r²SCAN predicts that Eu3Ag2 (space group P4/mbm, no. 127) has a volume of the conventional unit cell (10 atoms) of 307.2 Å³. r²SCAN predicts that ZnIn2As2Br2 (space group Pmn21, no. 31) has a unit-cell volume (Z = 2) of 430.2 Å³ and a volume per atom of 30.73 Å³. HISS gives YSc2Al6 (space group P6/mmm) a volume of the unit cell (Z = 1) of 172.1 Å³. PET-OMat-S (machine-learned potential) gives Pb2Zn3S2Se3 (space group Imm2, no. 44) a conventional cell volume (Z = 2) of 551.0 Å³. GGA-PBEsol gives K6Na6Bi3Sb (space group Cm, no. 8) a volume of the conventional unit cell (32 atoms) of 1161 Å³. HSE predicts that Y2Cr2C3 (space group C2/m, no. 12) has a volume of the conventional unit cell (14 atoms) of 184.0 Å³. r2SCAN+rVV10 predicts that CuGa2Te4 (space group I-42m, no. 121) has a volume of the conventional unit cell of 402.1 Å³ and a number of atoms in the cell of 14. MACE-MPA-0 (machine-learned potential) gives HfOsAs (space group P-62m, no. 189) a volume of the unit cell of 149.1 Å³, a number of formula units Z of 3 and a volume per atom of 16.57 Å³. r2SCAN+rVV10 gives NdGaSb2 (space group I-42d, no. 122) a unit cell volume of 845.8 Å³ and a number of formula units Z of 8. GGA-PBE gives B2 YRh a unit cell volume of 40.50 Å³ and a number of formula units Z of 1. r²SCAN gives Ca2NiSn2 (space group C2/m, no. 12) a conventional cell volume of 492.0 Å³ and a number of atoms in the cell of 20. GGA-PBE predicts that Li2CrCl4 (space group Cmmm, no. 65) has a conventional cell volume of 289.1 Å³ and a number of atoms in the cell of 14.